First-principles data

When CaCdZn2S4 (I-42m) is calculated with DFT (r2SCAN), the unit-cell volume (16 atoms) is 375.4 Å³ and the volume per atom is 23.46 Å³.
When SiC (P3m1) is calculated with MACE-MPA-0 (machine-learned potential), the cell volume V (Z = 5) is 105.7 Å³ and the volume per atom is 10.57 Å³.
When Ag1 In1 Li2 (F-43m) is calculated with SevenNet-l3i5 (machine-learned potential), the unit cell volume is 290.3 Å³ and the number of formula units Z is 4.
We ran DFT (PBE) on In6GaSb (P-6m2) and found that its unit cell volume (8 atoms) is 215.4 Å³.
When In1 P2 Rb3 (R-3m) is calculated with r2SCAN+rVV10, the unit cell volume (hexagonal axes) is 710.1 Å³ and the number of atoms in the cell is 18.
When Sr2MgO2Cl2 (P21/m) is calculated with r2SCAN+rVV10, the unit cell volume (14 atoms) is 266.3 Å³ and the volume per atom is 19.02 Å³.
When Bi1 In2 S4 Sb1 (P2/m) is calculated with HISS, the unit-cell volume is 207.9 Å³ and the number of atoms in the cell is 8.
When YCu3Se3 (Pnma) is calculated with HSE06+D3, the unit cell volume (Z = 4) is 520.5 Å³.
We ran PET-OMat-S (machine-learned potential) on Al4 Co1 Ti2 (Cm) and found that its cell volume V is 211.1 Å³, its number of atoms in the cell is 14 and its volume per atom is 15.08 Å³.
We ran HSE12s on Ca2Ag3In (Cm) and found that its unit-cell volume (12 atoms) is 299.9 Å³ and its volume per atom is 24.99 Å³.
When Mg1 Nb2 O4 (Pmma) is calculated with r2SCAN+rVV10, the unit cell volume is 153.9 Å³ and the number of formula units Z is 2.
We ran MACE-MPA-0 (machine-learned potential) on Ge2 Hf1 O8 Sn1 (P2/m) and found that its cell volume V is 133.9 Å³ and its number of formula units Z is 1.
When I1 Ni1 O6 Rb1 (P312) is calculated with DFT (LDA), the unit-cell volume is 134.5 Å³ and the number of atoms in the cell is 9.
We ran MACE-MPA-0+D3(BJ) (machine-learned potential) on Ga4 S1 Se1 Te2 (Cm) and found that its conventional cell volume is 422.5 Å³ and its number of formula units Z is 2.
We ran vdW-DF3-opt2 on Ag2 Ca1 Ga1 S4 (I-42m) and found that its unit cell volume is 329.5 Å³ and its number of atoms in the cell is 16.
When S3 Se3 Sn2 Ti1 (P3m1) is calculated with PBE+D3(BJ), the cell volume V (9 atoms) is 204.1 Å³.